DFT results

monoclinic Ge₂Mg₂Ni(311̄) surface (C2/m), NSP calculation by r2SCAN meta-GGA => surface energy per unit area 0.96 J/m^2
tetragonal Hf₂Nd₂O₅S₂ (I4/mmm) by HSE06 hybrid DFT (remark: 4f levels left out) => calculated lowest direct bandgap 3.35 eV, calculated E_g (with SOC) 3.27 eV, calculated minimum vertical band gap in the presence of SOC 3.27 eV
tetragonal HHfO (P4̄m2) by r2SCAN meta-GGA => calculated energy band gap 0.00 eV
chalcopyrite CuAlSe2 (I-42d) by r2SCAN meta-GGA => strongest infrared line wavenumber 359 cm-1, integrated IR intensity (strongest peak) 403 km/mol, total infrared absorption intensity 966 km/mol, highest polar longitudinal optical phonon frequency 388 cm-1
CaZr2Ag2 (I4/mmm), on the lattice of CaZr2Pt2 by DFT (PBEsol) => density of states within about 0.2 eV of the Fermi energy 1.376 states/eV per atom, polarization-averaged intraband plasma energy 3.755 eV, Drude plasma frequency for light polarized in the basal plane 3.679 eV, c-axis unscreened plasma energy 3.903 eV, directionally averaged resistivity–mean free path product 10.79 10⁻¹⁶ Ω m², basal-plane resistivity scaling figure of merit (ρ_0λ) 11.37 10⁻¹⁶ Ω m²
SrAl2As2O7 (R32) by r2SCAN meta-GGA => Kurtz–Perry effective second-harmonic generation coefficient d_KP 1.10 pm/V, largest nonlinear optical coefficient d with fundamental and second harmonic polarised in the same direction 1.60 pm/V, Miller coefficient 0.151 pm/V
gallium selenide (0001) [P6₃/mmc] on a hafnium disulfide (0001) substrate by r2SCAN+rVV10 => interface separation energy 0.29 J/m^2, shortest film–substrate distance 3.71 angstrom, interface dipole -0.03 eV
Sr2CuCl6 (P21/c) by r2SCAN+U+rVV10 => calculated energy band gap 1.46 eV
trigonal AlGaInN₃ (P3m1) by vdW-DF-C09 (remark: doubtful) => hole effective mass (harmonic mean over directions) 0.390 m₀
orthorhombic Ni₃Si₅Y₂ (Ibam), neutral yttrium-site vacancy (VY), Y-rich limit by r2SCAN meta-GGA => formation energy before relaxation 4.42 eV, change in total magnetization 0.0 Bohr magnetons
scandium trialuminide (110)/boron arsenide (110) by r2SCAN+rVV10 with HSE06 band edges (remark: this method failed a lab check: a barrier's change between two metals on one substrate) => barrier height Φ_Bn 1.36 eV, barrier height Φ_Bp 0.39 eV
orthorhombic Ba₅Ga₄Se₁₀ (Fmm2) by r2SCAN+rVV10 and r2SCAN => maximum thickness-shear electromechanical coupling coefficient k² 2.5 %, largest thin-film piezoelectric coefficient e_31,f 0.27 C/m², highest piezoelectric harvester figure of merit 0.52 GPa
orthorhombic Al₅NiZr₂ (Pbam) by r2SCAN meta-GGA => density of states at the Fermi energy 0.33 per eV per atom
monoclinic C₂La₂O (C2/c) by r2SCAN meta-GGA => elastic constant C44 28.7 GPa, elastic constant C55 36.7 GPa, elastic constant C66 33.6 GPa, elastic constant C15 11.9 GPa, elastic constant C25 14.2 GPa, elastic constant C35 2.3 GPa
Ba₃Ta₁.₂₅Nb₃.₇₅O₁₅ (P4/mbm), random mixed crystal by r2SCAN meta-GGA => ΔH_mix -1.6 meV/atom, mixing enthalpy interaction parameter -0.040 eV per shared site, density 6.39 g/cm3, volume expansion relative to Vegard's rule 0.0 %
ThCu4Au (F-43m) by r2SCAN meta-GGA => nearest-neighbour Cu–Cu distance 2.51 angstrom, d_NN(Cu–Au) 2.99 angstrom, d_NN(Th–Cu) 2.99 angstrom
orthorhombic AlNOZn (Pmc2₁), oxygen-site vacancy (VO), in equilibrium with the competing phases the host would decompose into by r2SCAN with HSE06 band edges (remark: further charges may be stable) => midgap formation energy 2.46 eV
hexagonal AgAs₂Zr₆ (P6̄2m) by r2SCAN meta-GGA => average Bader charge of Zr 0.96 e, average Bader charge of Ag -2.00 e, average Bader charge of As -1.88 e
monoclinic Ca₂K₃O₆Pu (C2/m) by r2SCAN+U => mean K Bader volume 18.6 Å3, mean Ca Bader volume 12.1 Å3, mean Pu Bader volume 15.0 Å3, mean O Bader volume 16.2 Å3
monoclinic MgPd₂Sr₂ (C2/m) by r2SCAN meta-GGA => bare plasma frequency ω_pl 3.16 eV, root-mean-square Fermi velocity 4.79 ×10⁵ m/s, interconnect figure of merit ρλ 25.4 ×10⁻¹⁶ Ω m², minimum unscreened plasma frequency 2.91 eV, highest plasma frequency ω_p in any direction 3.58 eV, electrical resistivity times electron mean free path (ρ·λ) for transport along the best axis 22.1 ×10⁻¹⁶ Ω m²
MnNiPd6 (P4/mmm) by r2SCAN meta-GGA => main component V_zz of the EFG tensor at Mn -0.08 ×10²¹ V/m², (V_xx − V_yy)/V_zz at the Mn site 0.00, size of the Mn NMR quadrupolar coupling C_Q 0.676 MHz, highest nuclear quadrupole resonance frequency of manganese 0.203 MHz, main component V_zz of the EFG tensor at Ni 4.80 ×10²¹ V/m², (V_xx − V_yy)/V_zz at the Ni site 0.00
orthorhombic O₃PtSr (Imma), ε_biax = +2% in the (100) plane by DFT (PBEsol) => strain energy per atom 9.293 meV/atom, average in-plane stress (tensile positive) 5.898 GPa
rhombohedral ordered W₀.₇₅Mo₀.₂₅ (R3̄m) by r2SCAN meta-GGA => main component V_zz of the EFG tensor at W 3.82 ×10²¹ V/m², (V_xx − V_yy)/V_zz at the W site 0.17, main component V_zz of the EFG tensor at Mo 1.53 ×10²¹ V/m², (V_xx − V_yy)/V_zz at the Mo site 0.00, size of the Mo NMR quadrupolar coupling C_Q 0.816 MHz, highest nuclear quadrupole resonance frequency of molybdenum 0.245 MHz
rhombohedral B₆P (boron subphosphide) (R3̄m), CB electrons by r2SCAN + spin-orbit coupling => thermoelectric power at 300 K and a carrier density of 1e+18 cm⁻³ -490 uV/K, thermoelectric power at 300 K and a carrier density of 1e+19 cm⁻³ -294 uV/K, thermoelectric power at 300 K and a carrier density of 1e+20 cm⁻³ -121 uV/K, thermoelectric power at 300 K and a carrier density of 1e+21 cm⁻³ -33 uV/K